crystal  space group  case  method  remark  result
amorphous InGaZnO4  -  Re on In's site, mean over sites  r2SCAN  the same calculation in HSE06 failed its lab check; a learned potential made the glass  (+3/+2) triple donor level above the valence band 1.05 eV; (+2/+1) double donor level above the valence band 1.77 eV
Zr-Ni compound ZrNi5  Cmmm, orthorhombic  +0.8% [010] uniaxial strain  HSE06  -  near-Fermi-level density of states (DOS, window half-width ≈ 0.2 eV) 0.385 states/eV per atom; energy difference ΔE with respect to the unstrained lattice 0.322 meV/atom; σ (uniaxial, tension positive) 1.092 GPa
Cmcm NiB (110) on a R-3m LaCuO2 (01-12) substrate  -  -  r2SCAN+rVV10 with HSE06 band edges  this method failed a lab check: a barrier's change between two metals on one substrate  φBn 1.88 eV; φBp 1.93 eV
C26H31NO4  P1, triclinic  -  r2SCAN+rVV10  -  distance to the convex hull 189 meV/atom; cohesive energy Ec 4.81 eV/atom; D_calc 1.35 g/cm3
P63/mmc Tc (0001)/Cmc21 Si2N2O (110)  -  -  r2SCAN+rVV10  -  shortest nearest-neighbour distance across the interface 2.21 angstrom; interface dipole potential -0.03 eV
MgZrN2 (magnesium zirconium nitride)  Pnma, orthorhombic  -  r2SCAN  -  electron Fröhlich coupling constant 1.15; Eb (electron polaron) 92 meV; electron polaron mass 0.77 m_0; hole Fröhlich parameter αh 1.09; hole-polaron binding energy Eb 88 meV; hole effective mass including the polaron correction 0.64 m_0
K3LiPu2O9 (potassium lithium plutonium oxide)  P-3m1, trigonal  -  r2SCAN  -  NN Pu–O separation 1.92 angstrom; NN Li–O separation 2.24 angstrom; NN K–O separation 2.88 angstrom
SrIrPdGa2  I-4m2  -  PET-OMAD-S (machine-learned potential)  -  lowest q = 0 optical phonon frequency ν_opt (minus sign if imaginary) 101.8 cm-1
I-Cu2WS4  -  interstitial H  r2SCAN+rVV10 with HSE06 band edges  -  unpaired-spin count for q = +1 0.00; unpaired-spin count for q = 0 1; unpaired-spin count for q = -1 0.00
Zn3MnTe4 (zinc manganese telluride)  P-43m, cubic  -  r2SCAN+rVV10  -  distance to the convex hull 18 meV/atom; cohesive energy Ec 2.84 eV/atom; D_calc 5.47 g/cm3; energy of formation including the spin-orbit interaction -0.515 eV/atom
Mg2Ge3O8  P4332  -  r2SCAN  -  rigidity modulus 63 GPa; Young modulus 167 GPa
Y-Ru-Sn compound Y3Ru2Sn  P4/mmm, tetragonal  -  r2SCAN  -  σ_abs/V for a small spherical nanoparticle in water at λ = 400–700 nm 16 μm²/μm³; σ_abs/V for a small spherical nanoparticle in water at λ = 700–1350 nm 4.8 μm²/μm³
Pd2MnIn  Pmma  -  r2SCAN  -  computed Eg 0.0 eV
CdIn2P2Te  Imm2  -  HSE06  -  computed lowest direct bandgap 1.20 eV
Ti4CN  P21/c, monoclinic  -  r2SCAN+rVV10, from the optical spectrum  -  ωp,intra 3.51 eV
Sb3Te2S2  C2/m, monoclinic  -  r2SCAN+rVV10  -  volume 30 A^3/atom